When monoclinic NaInTiP2O12S (Cc) is calculated with r²SCAN, the volume of the conventional unit cell is 951.8 Å³, the number of atoms in the cell is 72 and the volume per atom is 13.22 Å³.
We ran r²SCAN on orthorhombic PuNaK2O5 (Immm) and found that its volume of the conventional unit cell is 310.7 Å³, its number of atoms in the cell is 18 and its volume per atom is 17.26 Å³.
When tetragonal Pd2PaGe2 (I4/mmm) is calculated with r²SCAN, the volume of the conventional unit cell (Z = 2) is 180.4 Å³.
We ran r²SCAN on Sc4Mg2Zr (Cmmm) and found that its volume of the conventional unit cell is 343.4 Å³, its number of formula units Z is 2 and its volume per atom is 24.53 Å³.
When tetragonal Ti5N7 (P4/mmm) is calculated with r²SCAN, the volume of the conventional unit cell (Z = 1) is 121.9 Å³.
We ran GGA-PBEsol on In4SbAs3 (P-43m) and found that its volume of the conventional unit cell is 238.6 Å³ and its number of atoms in the cell is 8.
We ran r²SCAN on monoclinic SnAu3Sr3 (C2/m) and found that its volume of the conventional unit cell (28 atoms) is 802.2 Å³.
When L10 AlTi is calculated with MS2, the volume of the conventional unit cell is 32.04 Å³, the number of atoms in the cell is 2 and the volume per atom is 16.02 Å³.
We ran PET-MAD-S 1.6 (machine-learned potential) on tetragonal PtSr2Se (P4/mmm) and found that its volume of the conventional unit cell (Z = 1) is 118.9 Å³.
When rhombohedral Al2PBi (R-3m) is calculated with PET-MAD-S 1.6 (machine-learned potential), the volume of the conventional unit cell (hexagonal axes, 12 atoms) is 247.1 Å³.
When trigonal Ag2LaLiSb2 (P-3m1) is calculated with GGA-PBE, the volume of the conventional unit cell (6 atoms) is 142.7 Å³.
We ran GFN1-xTB (tight binding) on orthorhombic ordered Ge0.25Si0.75 (Fmm2) and found that its volume of the conventional unit cell (16 atoms) is 379.2 Å³.